Computed values

PBEsol gives BeSiSb2 [Pmm2] an E − E(I-42d ordering) of 5.493 meV/atom.